According to MS2, Rh₂AgZn₃ (P4/mmm, no. 123) has a volume of the unit cell of 82.88 Å³ and a number of atoms in the cell of 6.
According to DFT-r2SCAN, Ta₄CoGe (Cmme, no. 67) has a volume of the unit cell (Z = 4) of 386.4 Å³ and a volume per atom of 16.10 Å³.